orthorhombic Nd11Rh4Cd9 intermetallic [No. 65], gap: HSE06 | an index that was given by hand (remark: with an index that was given by hand) | mask-induced best-focus difference between two pitches: 14.8 nm | film thickness required to reach an optical density of 3 at 193 nm: 61 nm | dense-line contrast of the mask: 93.0 % | optical constant n of the film at a wavelength of 193 nm: 0.89 | k_film(193 nm): 1.88